Simulation summary

triclinic Sn₂ClF₅ [P1] | r2SCAN+rVV10 | unit-cell volume: 134.3 Å³ | number of atoms in the cell: 8 | volume per atom: 16.79 Å³
NbMoIr5Pt [Amm2] | LDA | unit-cell volume (16 atoms): 228.8 Å³ | volume per atom: 14.30 Å³
orthorhombic Si₂Se [Cmcm] | r2SCAN+rVV10 | unit-cell volume: 273.8 Å³ | number of atoms in the cell: 12
cubic UNi₄Zn [F-43m] | r2SCAN | unit-cell volume: 313.2 Å³ | number of formula units Z: 4 | volume per atom: 13.05 Å³
P-copper tungsten sulfide | PBE+D3(BJ) | unit-cell volume (7 atoms): 146.6 Å³
orthorhombic Ac₃InS₆ [Cmc2₁] | r2SCAN+rVV10 | unit-cell volume: 1166 Å³ | number of atoms in the cell: 40
rhombohedral SrNiBr₆ [R-3m] | HSE06 (remark: doubtful: it relaxed to a cell whose proportions differ from the given one's by over 8%) | unit-cell volume (hexagonal axes): 833.9 Å³ | number of formula units Z: 3 | volume per atom: 34.74 Å³
chalcopyrite zinc germanium diphosphide | r2SCAN+rVV10 | unit-cell volume: 315.5 Å³ | number of atoms in the cell: 16
Ge2SiC [P-4m2] | GFN1-xTB (tight binding) | unit-cell volume: 71.83 Å³ | number of atoms in the cell: 4 | volume per atom: 17.96 Å³
Mo2Cr [P-3m1] | MACE-MPA-0 (machine-learned potential) | unit-cell volume (Z = 1): 45.20 Å³ | volume per atom: 15.07 Å³
triclinic CaMnCo₃B₄ [P-1] | r2SCAN | unit-cell volume (18 atoms): 185.0 Å³
FeAlGe [Pnma] | PBEsol | unit-cell volume (Z = 4): 155.1 Å³
Nb₂CAs MAX phase | HSE06+D3 | unit-cell volume (8 atoms): 108.6 Å³
cubic MgNi₂O₄ [Fd-3m] | SevenNet-0 (machine-learned potential) | unit-cell volume (Z = 8): 578.1 Å³
K4CuO4 [I4/m] | r2SCAN | unit-cell volume: 319.7 Å³ | number of formula units Z: 2 | volume per atom: 17.76 Å³
rhombohedral Ho₂SBr₂ [R-3m] | rev-vdW-DF2 | unit-cell volume (hexagonal axes, Z = 3): 381.4 Å³ | volume per atom: 25.43 Å³
HfCuAl [Imma] | r2SCAN | unit-cell volume (12 atoms): 189.5 Å³
monoclinic ScB₃O₆ [C2] | r2SCAN | unit-cell volume: 229.6 Å³ | number of atoms in the cell: 20
tetragonal Ba₂IrH₅ [I4mm] | vdW-DF-C09 | unit-cell volume (Z = 2): 250.6 Å³
rhombohedral CdHg₂Zn₂S₅ [R3m] | SevenNet-0 (machine-learned potential) | unit-cell volume (hexagonal axes): 722.3 Å³ | number of formula units Z: 3 | volume per atom: 24.08 Å³
Ni2GaAlS5 [P-3m1] | r2SCAN+rVV10 | unit-cell volume: 325.4 Å³ | number of atoms in the cell: 18
orthorhombic K₅RbS₆ [Amm2] | PBE+D3 | unit-cell volume (Z = 2): 744.0 Å³
orthorhombic silver(I) tricyanomethanide (AgC₄N₃) [Ima2] | r2SCAN+D3(BJ) | unit-cell volume: 476.1 Å³ | number of formula units Z: 4
VRh3 [Pm-3m] | r2SCAN | unit-cell volume: 53.76 Å³ | number of formula units Z: 1
hexagonal SrAgSb [P6₃/mmc] | HSE06 | unit-cell volume (6 atoms): 172.3 Å³
monoclinic BYF (BaY₂F₈) [C2/m] | r2SCAN | unit-cell volume: 308.0 Å³ | number of atoms in the cell: 22
monoclinic Pd₅Sn [C2] | PBEsol (remark: doubtful: it relaxed to a cell whose proportions differ from the given one's by over 8%) | unit-cell volume: 183.5 Å³ | number of atoms in the cell: 12 | volume per atom: 15.29 Å³
orthorhombic In₃Sb [Pmm2] | PET-OMAD-S (machine-learned potential) (remark: doubtful: it relaxed to a cell whose proportions differ from the given one's by over 8%) | unit-cell volume (Z = 1): 104.4 Å³ | volume per atom: 26.11 Å³
orthorhombic In₅PAs₃Sb [Imm2] | HSE12s+SOC | unit-cell volume: 580.1 Å³ | number of formula units Z: 2
orthorhombic Cs₄CdHgBr₂ [Amm2] | r2SCAN+SOC | unit-cell volume: 821.9 Å³ | number of formula units Z: 2
rhombohedral ordered GaTe₀.₅Se₀.₅ [R3m] | rev-vdW-DF2 | unit-cell volume (hexagonal axes): 334.0 Å³ | number of atoms in the cell: 12
Na2WO4 [C2/c] | r2SCAN+rVV10 | unit-cell volume (Z = 4): 364.0 Å³